Computed values

Crystal & Space group & Method & Result \\
\hline
Fe2Ni2Pd3Pt & Pmm2 & GGA-PBEsol & volume of the conventional unit cell (8 atoms) 103.9 Å³ \\
PbPd2O6 & R-3 & r²SCAN+rVV10 & volume of the conventional unit cell (hexagonal axes, 27 atoms) 323.7 Å³ \\
Ba9K4Na14O18 & P4mm & r²SCAN+rVV10 & volume of the conventional unit cell 775.4 Å³; number of atoms in the cell 45 \\
FeGaMg & I4/mmm & r2SCAN meta-GGA & volume of the conventional unit cell 203.6 Å³; number of formula units Z 4 \\